Computed values

Na3LiTe2 [P-4m2]
functional: r2SCAN
unit-cell volume: 179.4 Å³
number of formula units Z: 1